Compound; Symmetry; Functional; Cell volume V (Z = 2) [Å³]
Al2GaAs3; I-4m2; GFN1-xTB (tight binding); 269.3